Computed values

Compound; Symmetry; Functional; Result
PdCuK2F6; I4/mmm, tetragonal; r2SCAN+U; "potassium electric field gradient (V_zz) 0.44 ×10²¹ V/m²; quadrupole asymmetry parameter for potassium 0.00; K NQCC (absolute value) 0.635 MHz; highest nuclear quadrupole resonance frequency of potassium 0.318 MHz; copper electric field gradient (V_zz) -23.6 ×10²¹ V/m²; quadrupole asymmetry parameter for copper 0.00"
Pt3Ca2Ge5; Ibam, orthorhombic; r²SCAN; "calcium electric field gradient (V_zz) -1.22 ×10²¹ V/m²; quadrupole asymmetry parameter for calcium 0.53; Ca NQCC (absolute value) 1.20 MHz; highest nuclear quadrupole resonance frequency of calcium 0.250 MHz"